DFT results

When SrCa<sub>3</sub>O<sub>4</sub> (Pm-3m, No. 221) is calculated with DFT (r2SCAN), the modulus of rigidity (G) is 74.3 GPa, the elastic modulus is 182 GPa, the Poisson's ratio (μ) is 0.22, the theoretical density is 3.83 g/cc, the bulk modulus (K) is 110 GPa and the universal anisotropy index A^U is 0.02.

We ran r2SCAN+rVV10 on C<sub>12</sub>H<sub>7</sub>LaN<sub>2</sub>O<sub>7</sub> (Cc, No. 9) and found that its modulus of rigidity (G) is 12.7 GPa, its elastic modulus is 33.8 GPa, its Poisson's ratio (μ) is 0.33, its theoretical density is 2.42 g/cc, its bulk modulus (K) is 28.5 GPa and its universal anisotropy index A^U is 2.2.

We ran r2SCAN+U on SrCa<sub>7</sub>Mn<sub>6</sub>Ti<sub>2</sub>O<sub>23</sub> (P1, No. 1) and found that its modulus of rigidity (G) is 84.7 GPa, its elastic modulus is 218 GPa, its Poisson's ratio (μ) is 0.29, its theoretical density is 4.45 g/cc, its bulk modulus (K) is 169 GPa and its universal anisotropy index A^U is 0.15.

We ran DFT (r2SCAN) on Au8Zn (Immm) and found that its modulus of rigidity (G) is 14.8 GPa, its elastic modulus is 43.1 GPa, its Poisson's ratio (μ) is 0.45, its theoretical density is 17.6 g/cc, its bulk modulus (K) is 151 GPa and its universal anisotropy index A^U is 1.2.

We ran r2SCAN+rVV10 on CsYZnTe3 (Cmcm) and found that its modulus of rigidity (G) is 14.7 GPa, its elastic modulus is 36.3 GPa, its Poisson's ratio (μ) is 0.24, its theoretical density is 5.21 g/cc, its bulk modulus (K) is 21.6 GPa and its universal anisotropy index A^U is 1.2. As measured, it has a density of 5.229 g/cm³ (orthorhombic, 153 K, calculated from X-ray cell).

When SmZrF<sub>7</sub> (P2<sub>1</sub>/c, No. 14) is calculated with DFT (r2SCAN), the modulus of rigidity (G) is 31.1 GPa, the elastic modulus is 76.2 GPa, the Poisson's ratio (μ) is 0.23, the theoretical density is 4.37 g/cc, the bulk modulus (K) is 44.8 GPa and the universal anisotropy index A^U is 2.7.

We ran r2SCAN+rVV10 on BaCu<sub>2</sub>SnSeS<sub>3</sub> (P1, No. 1) and found that its modulus of rigidity (G) is 19.2 GPa, its elastic modulus is 50.0 GPa, its Poisson's ratio (μ) is 0.30, its theoretical density is 4.78 g/cc, its bulk modulus (K) is 38.5 GPa and its universal anisotropy index A^U is 0.86.

When NiRh<sub>4</sub>Al<sub>5</sub> (P4/mmm, No. 123) is calculated with DFT (r2SCAN), the modulus of rigidity (G) is 104 GPa, the elastic modulus is 267 GPa, the Poisson's ratio (μ) is 0.29, the theoretical density is 7.77 g/cc, the bulk modulus (K) is 207 GPa and the universal anisotropy index A^U is 0.27.

When Bi<sub>3</sub>IrO<sub>7</sub> (Cmcm, No. 63) is calculated with DFT (r2SCAN), the modulus of rigidity (G) is 66 GPa and the elastic modulus is 173 GPa.

When Ca2Pt3Zn (R-3m) is calculated with DFT (r2SCAN), the modulus of rigidity (G) is 52.8 GPa, the elastic modulus is 139 GPa, the Poisson's ratio (μ) is 0.31, the theoretical density is 11 g/cc, the bulk modulus (K) is 124 GPa and the universal anisotropy index A^U is 0.59.

We ran DFT (r2SCAN) on TmCoSi (Pnma, No. 62) and found that its modulus of rigidity (G) is 70.4 GPa, its elastic modulus is 175 GPa, its Poisson's ratio (μ) is 0.24, its theoretical density is 8.85 g/cc, its bulk modulus (K) is 112 GPa and its universal anisotropy index A^U is 0.66.

We ran DFT (r2SCAN) on Ca2Zn6Ge3 (P-62m) and found that its modulus of rigidity (G) is 43.5 GPa, its elastic modulus is 108 GPa, its Poisson's ratio (μ) is 0.24, its theoretical density is 5.59 g/cc, its bulk modulus (K) is 67.8 GPa and its universal anisotropy index A^U is 0.32.

We ran r2SCAN+rVV10 on AuAlS2 (Ibam) and found that its modulus of rigidity (G) is 18.5 GPa, its elastic modulus is 46.6 GPa, its Poisson's ratio (μ) is 0.26, its theoretical density is 5.61 g/cc, its bulk modulus (K) is 27.6 GPa and its universal anisotropy index A^U is 1.7.

We ran DFT (r2SCAN) on Mg4TiIn5 (P4/mmm) and found that its modulus of rigidity (G) is 22.2 GPa, its elastic modulus is 58.6 GPa, its Poisson's ratio (μ) is 0.32, its theoretical density is 5.46 g/cc, its bulk modulus (K) is 55.0 GPa and its universal anisotropy index A^U is 0.67.

When LaYPt<sub>2</sub> (Amm2, No. 38) is calculated with DFT (r2SCAN), the modulus of rigidity (G) is 30.2 GPa, the elastic modulus is 82.2 GPa, the Poisson's ratio (μ) is 0.36, the theoretical density is 10.8 g/cc, the bulk modulus (K) is 98.4 GPa and the universal anisotropy index A^U is 0.49.

We ran DFT (r2SCAN) on La3O3S (R-3) and found that its modulus of rigidity (G) is 45.2 GPa, its elastic modulus is 116 GPa, its Poisson's ratio (μ) is 0.28, its theoretical density is 5.58 g/cc, its bulk modulus (K) is 89.2 GPa and its universal anisotropy index A^U is 0.08.

We ran DFT (r2SCAN) on Zr<sub>5</sub>Pb<sub>3</sub>Se (P6<sub>3</sub>/mcm, No. 193) and found that its modulus of rigidity (G) is 63.6 GPa, its elastic modulus is 160 GPa, its Poisson's ratio (μ) is 0.26, its theoretical density is 9.55 g/cc, its bulk modulus (K) is 109 GPa and its universal anisotropy index A^U is 0.07.

We ran DFT (r2SCAN) on Hf<sub>3</sub>NbSn<sub>2</sub>C<sub>2</sub> (P3m1, No. 156) and found that its modulus of rigidity (G) is 88.4 GPa, its elastic modulus is 223 GPa, its Poisson's ratio (μ) is 0.26, its theoretical density is 10.9 g/cc, its bulk modulus (K) is 155 GPa and its universal anisotropy index A^U is 0.14.

When CaZrTi2O7 (P-1) is calculated with DFT (r2SCAN), the modulus of rigidity (G) is 92.0 GPa, the elastic modulus is 235 GPa, the Poisson's ratio (μ) is 0.28, the theoretical density is 4.44 g/cc, the bulk modulus (K) is 172 GPa and the universal anisotropy index A^U is 0.16.

We ran DFT (r2SCAN) on Pd2MnSn (Fm-3m) and found that its modulus of rigidity (G) is 35.3 GPa, its elastic modulus is 97.9 GPa, its Poisson's ratio (μ) is 0.38, its theoretical density is 9.84 g/cc, its bulk modulus (K) is 141 GPa and its universal anisotropy index A^U is 5.6.

When LaPdZn<sub>4</sub> (Pmma, No. 51) is calculated with DFT (r2SCAN), the modulus of rigidity (G) is 18.0 GPa, the elastic modulus is 50.0 GPa, the Poisson's ratio (μ) is 0.39, the theoretical density is 7.48 g/cc, the bulk modulus (K) is 77.1 GPa and the universal anisotropy index A^U is 3.7.

We ran DFT (r2SCAN) on La<sub>2</sub>Mg<sub>6</sub>Ge<sub>3</sub> (P-62m, No. 189) and found that its modulus of rigidity (G) is 42.5 GPa, its elastic modulus is 102 GPa, its Poisson's ratio (μ) is 0.20, its theoretical density is 4.13 g/cc, its bulk modulus (K) is 55.8 GPa and its universal anisotropy index A^U is 0.03.

We ran DFT (r2SCAN) on Cu<sub>2</sub>CdGeTe<sub>2</sub>S<sub>2</sub> (Fmm2, No. 42) and found that its modulus of rigidity (G) is 24.3 GPa, its elastic modulus is 64.3 GPa, its Poisson's ratio (μ) is 0.32, its theoretical density is 5.47 g/cc, its bulk modulus (K) is 60.6 GPa and its universal anisotropy index A^U is 0.84.

When GeSi<sub>4</sub>C<sub>5</sub> (Cmc2<sub>1</sub>, No. 36) is calculated with r2SCAN+rVV10, the modulus of rigidity (G) is 193 GPa and the elastic modulus is 449 GPa.

We ran r2SCAN+rVV10 on MgHg<sub>4</sub>Te<sub>5</sub> (I-4m2, No. 119) and found that its modulus of rigidity (G) is 13.2 GPa, its elastic modulus is 35.9 GPa, its Poisson's ratio (μ) is 0.36, its theoretical density is 7.06 g/cc, its bulk modulus (K) is 42.1 GPa and its universal anisotropy index A^U is 1.2.

We ran r2SCAN+U on BaY<sub>2</sub>NiO<sub>5</sub> (Immm, No. 71) and found that its modulus of rigidity (G) is 76.3 GPa, its elastic modulus is 195 GPa, its Poisson's ratio (μ) is 0.27, its theoretical density is 6.11 g/cc, its bulk modulus (K) is 144 GPa and its universal anisotropy index A^U is 0.63.

We ran r2SCAN+U on LuVO<sub>3</sub> perovskite and found that its modulus of rigidity (G) is 95 GPa and its elastic modulus is 248 GPa.

We ran DFT (r2SCAN) on Ge2Ru2Tb (No. 139) and found that its modulus of rigidity (G) is 67.0 GPa, its elastic modulus is 175 GPa, its Poisson's ratio (μ) is 0.30, its theoretical density is 9.53 g/cc, its bulk modulus (K) is 148 GPa and its universal anisotropy index A^U is 0.16.

When Y5GaTe5 (C2/m) is calculated with r2SCAN+rVV10, the modulus of rigidity (G) is 32.6 GPa, the elastic modulus is 80.4 GPa, the Poisson's ratio (μ) is 0.24, the theoretical density is 5.62 g/cc, the bulk modulus (K) is 50.2 GPa and the universal anisotropy index A^U is 0.96.

When C14H15BrN2O (P21) is calculated with r2SCAN+rVV10, the modulus of rigidity (G) is 5.0 GPa, the elastic modulus is 13.0 GPa, the Poisson's ratio (μ) is 0.29, the theoretical density is 1.58 g/cc, the bulk modulus (K) is 10.1 GPa and the universal anisotropy index A^U is 1.1.

When CaGa<sub>2</sub>Bi<sub>2</sub> (R-3m, No. 166) is calculated with r2SCAN+rVV10, the modulus of rigidity (G) is 25.0 GPa, the elastic modulus is 62.9 GPa, the Poisson's ratio (μ) is 0.26, the theoretical density is 6.73 g/cc, the bulk modulus (K) is 43.2 GPa and the universal anisotropy index A^U is 0.93.

We ran DFT (r2SCAN) on ReMnC (P6<sub>3</sub>mc, No. 186) and found that its modulus of rigidity (G) is 220 GPa and its elastic modulus is 498 GPa.